Computed values

ordered Hf₀.₂₅Zr₀.₇₅O₂ (I-42m), hole carriers | PBEsol on HSE06 bands + spin-orbit coupling (remark: At their thermal speed the carriers would travel less than 0.5 nm between collisions, so transport in bands, which the calculation assumes, doesn't hold) | 300 K effective mass for conductivity in the a direction: 2.7 m_e | conductivity effective mass along the c axis at 300 K: 1.3 m_e